Within HSE06, the C_O–Li_i center in monoclinic HfO2 in P21/c is found to have a (0/+) defect level above the top of the valence band of 2.65 eV, a (0/+) defect level below the bottom of the conduction band of 3.04 eV, a (−/0) defect level above the top of the valence band of 2.82 eV and a (−/0) defect level below the bottom of the conduction band of 2.86 eV.

Within r2SCAN, the 119Sn Mössbauer spectrum of NaLiSnF6 in P-31c is found to have a tin isomer shift referenced to SnO2 or CaSnO3 of -0.26 mm/s, a Sn quadrupole splitting of -0.31 mm/s, an electric field gradient (EFG) Vzz at tin nuclei of 3.77 ×10²¹ V/m² and a ηQ(Sn) of 0.00.

YAlSi in Cmcm was studied in r2SCAN, where its ħΩ_p equals 4.3 eV, its square root of the mean-square Fermi velocity equals 0.71 ×10⁶ m/s, its total DOS at the Fermi level (both spins) equals 0.28 per eV per atom, its dimensionless electron–phonon coupling (EPC) strength λ equals 0.27, its transport electron-phonon coupling constant equals 0.27 and its λtr-weighted median phonon energy equals 26 meV.

Mn3PdPt4 in Cmmm was studied in r2SCAN, where its net spin moment equals 0.53 Bohr magnetons per atom.

As measured, AgGaS2 (I-42d) has a size of the birefringence of 0.053 (single crystal, negative uniaxial). As measured, AgGaS2 (chalcopyrite, I-42d) has an electronic permittivity of 5.7 and a refractive index of 2.32. Within HSE06, AgGaS2 in Pna21 is found to have an ε∞ of 5.67, a refractive index of 2.38, a double refraction of 0.048, a sub-gap reflectivity R of 0.167 and an electronic dipole polarizability of 12.6 Å³ per formula unit.

Within r2SCAN, Ca2YSbO6 in R-3 is found to have an elastic stiffness constant C15 of -10.1 GPa.

Within r2SCAN+rVV10, K2YInCl6 in R3 is found to have a bulk modulus B of 17 GPa.

Within r2SCAN+U, La2NiRuO6 in R-3 is found to have a magnetic moment on the nickel atom of 1.66 μB, a magnetic moment on the ruthenium atom of -1.08 μB and a magnetic moment on the oxygen atom of -0.04 μB.

Within r2SCAN, BaCu2Se2 in I4/mmm (remark: without LO-TO splitting) is found to have a highest-frequency Γ mode without LO–TO splitting of 182 1/cm.

Sc6ReO12 in R-3 was studied in r2SCAN, where its molecular-field ordering temperature equals 1.6 K, its asymptotic Curie temperature equals -0.80 K and its width of the magnon spectrum equals 1.1 meV.

TiNiRhPt in Pmmm was studied in r2SCAN, where its G-modulus equals 127 GPa, its Young's modulus equals 323 GPa, its Poisson's ratio σ equals 0.27, its density equals 12.4 g cm⁻³, its bulk modulus (K) equals 238 GPa and its universal anisotropy equals 0.38.

SrCoOSe in P63mc was studied in r2SCAN and HSE06, where its highest longitudinal piezoelectric constant e equals 0.26 C/m², its maximum longitudinal piezoelectric strain coefficient equals 2.7 pC/N, its maximum shear piezoelectric charge constant equals 5.7 pC/N, its abs(dh) equals 2.7 pC/N, its maximum longitudinal piezoelectric voltage coefficient equals 33.7 mV m/N and its max. thickness-mode k² equals 0.8 %.

Within r2SCAN+rVV10, CaLaRh in P3m1 is found to have a ΔHf of -0.41 eV per atom.

4H-BaMnO3 was studied in r2SCAN with spin–orbit coupling, where its Mn orbital magnetic moment (spin quantization axis along a) equals -0.014 μB.

Within r2SCAN+rVV10, PdSnTe4 in P2/m is found to have a n(Pd 4d) per atom summed over filled states of 9.1, a centroid of the occupied Pd 4d PDOS (EF = 0) of -3.74 eV, a n(Sn 5s) per atom summed over filled states of 1.5, a centroid of the occupied Sn 5s PDOS (EF = 0) of -7.44 eV, a n(Sn 5p) per atom summed over filled states of 2.3 and a n(Te 5s) per atom summed over filled states of 1.9.

Within HSE06, Mg2Cd3Se3Te2 in R3m (-3.6% uniaxial strain along [0001]) is found to have an average strain perpendicular to the loading direction of 1.069 %.